At the r2SCAN level, CaBiO(PO₄) [P1̄] (at 300 K) shows a phonon frequency at which cumulative κ_lat reaches 50% of the total of 42 cm-1 and a phonon frequency at which cumulative κ_lat reaches 90% of the total of 178 cm-1.
At the r2SCAN level, Nb5WMo4 [P4/mmm] shows a DOS at EF with SOC of 0.57 per eV per atom.